DFT results

tetragonal V2PtSi2 in No. 127 was studied in r²SCAN, where its vanadium 3d occupation number per atom equals 4.0, its occupied V 3d band center relative to the Fermi level equals -1.83 eV, its platinum 5d occupation number per atom equals 8.9, its occupied Pt 5d band center relative to the Fermi level equals -4.72 eV, its silicon 3p occupation number per atom equals 3.0 and its occupied Si 3p band center relative to the Fermi level equals -4.53 eV.

Within r²SCAN, tetragonal La5Au3Al17 in No. 107 is found to have a lanthanum 5d occupation number per atom of 2.3, an occupied La 5d band center relative to the Fermi level of -2.43 eV, a lanthanum 4f occupation number per atom of 0.2, an occupied La 4f band center relative to the Fermi level of -1.62 eV, a gold 5d occupation number per atom of 9.5 and an occupied Au 5d band center relative to the Fermi level of -5.87 eV.

Mg3Sc4S8 in C2/m was studied in r²SCAN, where its scandium 3d occupation number per atom equals 1.8, its sulfur 3p occupation number per atom equals 5.0 and its occupied S 3p band center relative to the Fermi level equals -4.82 eV.

La8FeCo2 in C2/m was studied in r²SCAN, where its lanthanum 5d occupation number per atom equals 2.3, its occupied La 5d band center relative to the Fermi level equals -1.37 eV, its lanthanum 4f occupation number per atom equals 0.2, its occupied La 4f band center relative to the Fermi level equals -1.28 eV, its iron 3d occupation number per atom equals 7.0 and its occupied Fe 3d band center relative to the Fermi level equals -1.48 eV.

Within r²SCAN, MgZn2S3 in Imm2 is found to have a zinc 3d occupation number per atom of 10, an occupied Zn 3d band center relative to the valence band maximum of -5.81 eV, a sulfur 3p occupation number per atom of 5.3 and an occupied S 3p band center relative to the valence band maximum of -2.12 eV.

Within r²SCAN, orthorhombic Sc3Te2 in No. 62 is found to have a scandium 3d occupation number per atom of 2.1, an occupied Sc 3d band center relative to the Fermi level of -1.75 eV, a tellurium 5s occupation number per atom of 1.7, an occupied Te 5s band center relative to the Fermi level of -12.75 eV, a tellurium 5p occupation number per atom of 4.5 and an occupied Te 5p band center relative to the Fermi level of -4.49 eV.

Within r²SCAN, BaCaCu2 in Amm2 is found to have a barium 5p occupation number per atom of 6.0, an occupied Ba 5p band center relative to the Fermi level of -14.14 eV, a copper 3d occupation number per atom of 9.9 and an occupied Cu 3d band center relative to the Fermi level of -2.99 eV.

orthorhombic H3PO3 in No. 33 was studied in r2SCAN+rVV10, where its hydrogen 1s occupation number per atom equals 0.6, its occupied H 1s band center relative to the valence band maximum equals -4.88 eV, its phosphorus 3p occupation number per atom equals 1.5, its occupied P 3p band center relative to the valence band maximum equals -4.90 eV, its oxygen 2p occupation number per atom equals 5.0 and its occupied O 2p band center relative to the valence band maximum equals -2.50 eV.

ZrRu4Ga3 in R-3m was studied in r²SCAN, where its gallium 4p occupation number per atom equals 2.1 and its occupied Ga 4p band center relative to the Fermi level equals -3.51 eV.

tetragonal Ba2Zn4InSn3 in No. 115 was studied in r²SCAN, where its indium 5p occupation number per atom equals 2.7, its occupied In 5p band center relative to the Fermi level equals -2.64 eV, its tin 5s occupation number per atom equals 1.7, its occupied Sn 5s band center relative to the Fermi level equals -7.39 eV, its tin 5p occupation number per atom equals 3.8 and its occupied Sn 5p band center relative to the Fermi level equals -2.41 eV.

Within r²SCAN, monoclinic Sn6NbOF15 in No. 9 is found to have an oxygen 2p occupation number per atom of 4.7, an occupied O 2p band center relative to the valence band maximum of -3.01 eV, a fluorine 2p occupation number per atom of 5.6 and an occupied F 2p band center relative to the valence band maximum of -4.13 eV.

Pt2S3 in R-3m was studied in r2SCAN+rVV10, where its platinum 5d occupation number per atom equals 8.4, its occupied Pt 5d band center relative to the Fermi level equals -4.18 eV, its sulfur 3p occupation number per atom equals 4.3 and its occupied S 3p band center relative to the Fermi level equals -4.19 eV.